{"formula": "AgPb3SbTe5", "sg": "R3m", "case": "temperature: 600", "xc": "self-consistent phonons (a learned potential corrected by r2SCAN+rVV10, on DFT's structure as the potential relaxed it when warm)", "static frequency of the softest supercell mode at 600 K from SCPH with an r2SCAN-corrected MLIP [1/cm]": 10, "SCPH static frequency of the lowest cell-doubling phonon at 600 K with an r2SCAN-corrected MLIP [1/cm]": 10, "static frequency of the lowest-lying zone-centre optic mode at 600 K by SCPH with an interatomic potential corrected to the r2SCAN level [1/cm]": 26, "SCPH static frequency of the lowest Γ-point optical mode (if polar) at 600 K with an r2SCAN-corrected MLIP [1/cm]": 26, "degree of anharmonicity at 600 K (SCPH, machine-learned potential corrected to r2SCAN+rVV10)": 0.50, "SCPH atomic volume at 600 K using an r2SCAN-corrected potential [Å³ per atom]": 32.79}